DFT results

Sn3Se3S (P2_1/m), atomically thin sheet, 2 monolayers by rVV10 -> energy of cleavage 0.65 J/m^2
NbSe2Cl2 (P-1), atomically thin sheet, 2 monolayers by PET-OMat-S+D3(BJ) (machine-learned potential) -> energy of cleavage 0.31 J/m^2
BiSb3Se4Te2 (Cm), atomically thin sheet, 3 monolayers by PET-OMat-S+D3(BJ) (machine-learned potential) -> energy of cleavage 0.38 J/m^2
HfSnPtSe6 (R3), atomically thin sheet, 3 monolayers by r²SCAN+D3(BJ) -> energy of cleavage 0.34 J/m^2
HfS2Br2 (C2/m), atomically thin sheet, 1L by SCAN+rVV10 -> energy of cleavage 0.19 J/m^2
ThNI (P4/nmm), atomically thin sheet, 3 monolayers by SevenNet-0+D3(BJ) (machine-learned potential) -> energy of cleavage 0.33 J/m^2
PtTa2S4Se2 (C2/m), atomically thin sheet, 2 monolayers by rVV10 -> energy of cleavage 0.47 J/m^2
Sn2GeS2Se4 (C2/m), atomically thin sheet, 2 monolayers by r²SCAN+D3(BJ)-ATM -> energy of cleavage 0.26 J/m^2
Ge3As2P (C2/m), atomically thin sheet, 2 monolayers by r²SCAN+D3(BJ) -> energy of cleavage 0.37 J/m^2
InGaSeTe (P6_3mc), atomically thin sheet, 1L by PET-MAD-S 1.6+D3(BJ) (machine-learned potential) -> energy of cleavage 0.29 J/m^2
WReTe4 (P-1), sheet, 2 layers by r²SCAN+D3(BJ) -> energy of cleavage 0.43 J/m^2
Ca2In2S5 (P-3m1), sheet, 2 layers by r²SCAN+D3(BJ) -> energy of cleavage 0.28 J/m^2
Hf2TaS4Se2 (C2/m), atomically thin sheet, 2 monolayers by r²SCAN+D3(BJ) -> energy of cleavage 0.38 J/m^2
CoSeBr (C2/m), atomically thin sheet, 2 monolayers by rVV10 -> energy of cleavage 0.40 J/m^2
AlOCl (Pca2_1), atomically thin sheet, 1L by MACE-MPA-0+D3(BJ) (machine-learned potential) -> energy of cleavage 0.03 J/m^2
Hf4ZrS10 (C2/m), sheet, 2 layers by PET-MAD-S 1.6+D3(BJ) (machine-learned potential) -> energy of cleavage 0.36 J/m^2